First-principles data

Q: What does DFT-r2SCAN give for Ta3B4C (P63/mmc)?
A: The ρ is 12.94 g/cm3, the energy above the lowest-energy combination of other phases is 32 meV/atom, the atomisation energy per atom is 7.73 eV/atom and the DOS at the Fermi level is 0.21 per eV per atom.